Calculated properties

formula; symmetry; case; theory; result
FrWF6; C2/c, no. 15; -; r²SCAN+U; "other spins edge below the valence band top 3.71 eV; other spins edge above the conduction band bottom 0.47 eV"
AgZn2Te3; Cc, no. 9; -; r²SCAN+rVV10; resistivity times mean free path along worst axis 37.8 ×10⁻¹⁶ Ω m²
Li2SrGeTe4; I-42m, no. 121; -; r²SCAN+rVV10 shifted to the HSE06 gap; "refractive index at long wavelengths 2.66; electronic permittivity 7.07; refractive index at 589 nm 3.02; birefringence at long wavelengths 0.092; birefringence at 589 nm 0.132; onset of direct absorption at 1 per μm 2.00 eV"
interface between VSi2 and GaN(0001); -; -; r2SCAN; interface energy 2.41 J/m²
LuRh(2 2 1); Pm-3m, no. 221; -; r2SCAN; surface energy 1.78 J/m2
Li3BP2O8; C2/c; (001) surface; r2SCAN; surface energy 0.58 J/m2
CH4N5Cl; Cc, no. 9; -; r²SCAN+rVV10; "energy above hull 262 meV/atom; cohesive energy 3.99 eV/atom; density 1.61 g/cm³"
In5GaAl2O12; P1, no. 1; +3% biaxial strain in the (100) plane; PET-OMAD-S (machine-learned potential); "energy relative to the unstrained cell 14.42 meV/atom; mean in-plane stress, positive in tension 6.380 GPa"